KZnB3O6 (space group No. 2), electron transport by r2SCAN + SOC -> highest power factor over relaxation time (300 K) 3.2 ×10¹⁰ W/(m K² s), highest power factor over relaxation time (600 K) 9.0 ×10¹⁰ W/(m K² s), highest power factor over relaxation time (900 K) 16 ×10¹⁰ W/(m K² s)
Sn$_{3}$As$_{2}$S$_{6}$ (space group #147), holes by HSE06 + SOC -> highest power factor over relaxation time (300 K) 2.0 ×10¹⁰ W/(m K² s), highest power factor over relaxation time (600 K) 5.5 ×10¹⁰ W/(m K² s), highest power factor over relaxation time (900 K) 10 ×10¹⁰ W/(m K² s)
TlHPO$_{3}$ (space group #14), holes by HSE06 + SOC -> highest power factor over relaxation time (300 K) 9.7 ×10¹⁰ W/(m K² s), highest power factor over relaxation time (600 K) 22 ×10¹⁰ W/(m K² s), highest power factor over relaxation time (900 K) 31 ×10¹⁰ W/(m K² s)
Sr2CaSnSe4 (space group P2/m), electrons by HSE06 + SOC -> highest power factor over relaxation time (with a coefficient of at least 100 microvolt per K, 300 K) 14 ×10¹⁰ W/(m K² s)
Ca$_{2}$NbO$_{3}$N (space group #36), electrons by r2SCAN + SOC -> highest power factor over relaxation time (300 K) 11 ×10¹⁰ W/(m K² s), highest power factor over relaxation time (600 K) 25 ×10¹⁰ W/(m K² s), highest power factor over relaxation time (900 K) 33 ×10¹⁰ W/(m K² s)
Rb2Be2Si2O7 (space group Pnn2), electrons by r2SCAN + SOC -> highest power factor over relaxation time (600 K) 8.1 ×10¹⁰ W/(m K² s), highest power factor over relaxation time (900 K) 15 ×10¹⁰ W/(m K² s)
ZnBeGe2N4 (space group I-4), electrons by r2SCAN + SOC -> highest power factor over relaxation time (300 K) 2.1 ×10¹⁰ W/(m K² s), highest power factor over relaxation time (600 K) 5.7 ×10¹⁰ W/(m K² s), highest power factor over relaxation time (900 K) 10 ×10¹⁰ W/(m K² s)
Bi$_{2}$TeSe$_{2}$ (space group #160), holes by r2SCAN + SOC (remark: The undoped crystal's own electrons and holes change the coefficient by 10 μV/K or more up to 10¹⁸ per cm³ at 300 K, up to 10¹⁹ at 600 K and up to 10²⁰ at 900 K, and the second set's often at heavier doping and lower temperature too. Those values, of which some even have their sign reversed, hang on the gap, and on giving electrons and holes the same relaxation time. r2SCAN usually makes a gap too narrow. HSE06 gives these bands a gap of 0.05 eV) -> highest power factor over relaxation time (300 K) 14 ×10¹⁰ W/(m K² s), highest power factor over relaxation time (600 K) 33 ×10¹⁰ W/(m K² s), highest power factor over relaxation time (900 K) 66 ×10¹⁰ W/(m K² s)
aluminium orthovanadate (space group #186), electrons by HSE06 + SOC -> highest power factor over relaxation time (300 K) 14 ×10¹⁰ W/(m K² s), highest power factor over relaxation time (600 K) 20 ×10¹⁰ W/(m K² s), highest power factor over relaxation time (900 K) 21 ×10¹⁰ W/(m K² s)
Cu2InAlSe3S (space group P1), holes by HSE06 + SOC -> highest power factor over relaxation time (with a coefficient of at least 100 microvolt per K, 300 K) 14 ×10¹⁰ W/(m K² s)
cubic zinc fluorozirconate, electrons by r2SCAN + SOC (remark: The electrons are so heavy that they may hop rather than move in bands, which the calculation assumes) -> highest power factor over relaxation time (300 K) 6.1 ×10¹⁰ W/(m K² s), highest power factor over relaxation time (600 K) 4.7 ×10¹⁰ W/(m K² s), highest power factor over relaxation time (900 K) 3.8 ×10¹⁰ W/(m K² s)
tetragonal silver mercuric iodide, holes by HSE06 + SOC -> highest power factor over relaxation time (300 K) 7.1 ×10¹⁰ W/(m K² s), highest power factor over relaxation time (600 K) 20 ×10¹⁰ W/(m K² s), highest power factor over relaxation time (900 K) 34 ×10¹⁰ W/(m K² s)
yttrium orthoniobate (space group #13), holes by r2SCAN + SOC -> highest power factor over relaxation time (300 K) 6.2 ×10¹⁰ W/(m K² s), highest power factor over relaxation time (600 K) 23 ×10¹⁰ W/(m K² s), highest power factor over relaxation time (900 K) 37 ×10¹⁰ W/(m K² s)
Y6PdBr10 (space group P-1), electrons by HSE06 + SOC -> highest power factor over relaxation time (300 K) 11 ×10¹⁰ W/(m K² s), highest power factor over relaxation time (600 K) 25 ×10¹⁰ W/(m K² s), highest power factor over relaxation time (900 K) 34 ×10¹⁰ W/(m K² s)
BiSiTe$_{3}$ (space group #162), electrons by HSE06 + SOC -> highest power factor over relaxation time (300 K) 6.0 ×10¹⁰ W/(m K² s), highest power factor over relaxation time (600 K) 16 ×10¹⁰ W/(m K² s), highest power factor over relaxation time (900 K) 25 ×10¹⁰ W/(m K² s)
Zn2PtO4 (space group P4322), holes by HSE06 + SOC -> highest power factor over relaxation time (300 K) 5.6 ×10¹⁰ W/(m K² s), highest power factor over relaxation time (600 K) 8.1 ×10¹⁰ W/(m K² s), highest power factor over relaxation time (900 K) 8.4 ×10¹⁰ W/(m K² s)
AgCuIn$_{2}$Te$_{4}$ (space group #121), electrons by r2SCAN + SOC (remark: The undoped crystal's own electrons and holes change the coefficient by 10 μV/K or more up to 10¹⁹ per cm³ at 600 K and up to 10¹⁹ at 900 K, and the second set's often at heavier doping and lower temperature too. Those values hang on the gap, and on giving electrons and holes the same relaxation time. r2SCAN usually makes a gap too narrow. HSE06 gives these bands a gap of 0.52 eV) -> highest power factor over relaxation time (with a coefficient of at least 100 microvolt per K, 300 K) 3.3 ×10¹⁰ W/(m K² s), highest power factor over relaxation time (with a coefficient of at least 100 microvolt per K, 600 K) 12 ×10¹⁰ W/(m K² s)
NaClO$_{4}$·2H$_{2}$O (space group #2), holes by r2SCAN + SOC (remark: The holes are so heavy that they may hop rather than move in bands, which the calculation assumes) -> highest power factor over relaxation time (300 K) 4.4 ×10¹⁰ W/(m K² s), highest power factor over relaxation time (600 K) 3.9 ×10¹⁰ W/(m K² s), highest power factor over relaxation time (900 K) 3.2 ×10¹⁰ W/(m K² s)
MgCdZn$_{2}$Te$_{4}$ (space group #121), holes by HSE06 + SOC -> highest power factor over relaxation time (300 K) 6.2 ×10¹⁰ W/(m K² s), highest power factor over relaxation time (600 K) 18 ×10¹⁰ W/(m K² s), highest power factor over relaxation time (900 K) 34 ×10¹⁰ W/(m K² s)
α-tristrontium phosphate, electrons by r2SCAN + SOC -> highest power factor over relaxation time (with a coefficient of at least 100 microvolt per K, 300 K) 11 ×10¹⁰ W/(m K² s)
La$_{2}$WN$_{4}$ (space group #70), holes by HSE06 + SOC -> highest power factor over relaxation time (300 K) 17 ×10¹⁰ W/(m K² s), highest power factor over relaxation time (600 K) 35 ×10¹⁰ W/(m K² s), highest power factor over relaxation time (900 K) 43 ×10¹⁰ W/(m K² s)
beta-BaZn$_{2}$As$_{2}$ (space group #139), holes by r2SCAN + SOC (remark: The undoped crystal's own electrons and holes change the coefficient by 10 μV/K or more up to 10¹⁹ per cm³ at 300 K, up to 10²⁰ at 600 K and up to 10²⁰ at 900 K, and the second set's often at heavier doping and lower temperature too. Those values, of which some even have their sign reversed, hang on the overlap, and on giving electrons and holes the same relaxation time. r2SCAN can close a real gap. HSE06 gives these bands a gap of 0.27 eV) -> highest power factor over relaxation time (300 K) 6.1 ×10¹⁰ W/(m K² s), highest power factor over relaxation time (600 K) 26 ×10¹⁰ W/(m K² s), highest power factor over relaxation time (900 K) 54 ×10¹⁰ W/(m K² s)
HgZnSe$_{2}$ (space group #33), holes by r2SCAN + SOC (remark: The undoped crystal's own electrons and holes change the coefficient by 10 μV/K or more up to 10¹⁸ per cm³ at 600 K and up to 10¹⁹ at 900 K, and the second set's often at heavier doping and lower temperature too. Those values, of which some even have their sign reversed, hang on the gap, and on giving electrons and holes the same relaxation time. r2SCAN usually makes a gap too narrow. HSE06 gives these bands a gap of 0.97 eV) -> highest power factor over relaxation time (300 K) 4.9 ×10¹⁰ W/(m K² s), highest power factor over relaxation time (600 K) 17 ×10¹⁰ W/(m K² s), highest power factor over relaxation time (900 K) 32 ×10¹⁰ W/(m K² s)
BaCu2F8 (space group C2), holes by HSE06 + SOC (remark: The holes are so heavy that they may hop rather than move in bands, which the calculation assumes) -> highest power factor over relaxation time (300 K) 10 ×10¹⁰ W/(m K² s), highest power factor over relaxation time (600 K) 15 ×10¹⁰ W/(m K² s), highest power factor over relaxation time (900 K) 15 ×10¹⁰ W/(m K² s)